DFT results

Within GLLB-SC, YAlO₃ [R3̄c] is found to have a calculated smallest direct gap of 8.598 eV.
Sr₅Ni₂Zn₅ [C2/m] was studied in DFT (r2SCAN), where its colour CIELAB (L*) equals 81, its colour CIELAB (a*) equals 0.00, its colour CIELAB (b*) equals 1 and its colour CIELAB (C*) equals 1.